1. NbCrGaC [P-3m1]: DFT-r2SCAN bare Drude plasma energy 2.88 eV, minimum unscreened plasma energy over polarizations 1.00 eV, energy of the lowest-lying plasmon 18.28 eV, solar absorptance α_s (opaque) 45 %, VLT (10 nm film) 20 %, width of the photon-energy range with hyperbolic dispersion 0.01 eV
2. Hf4AuSi4 [C2/m]: DFT-r2SCAN bare Drude plasma energy 3.19 eV, minimum unscreened plasma energy over polarizations 3.03 eV, energy of the lowest-lying plasmon 18.60 eV, solar absorptance α_s (opaque) 47 %, VLT (10 nm film) 25 %, width of the photon-energy range with hyperbolic dispersion 0.00 eV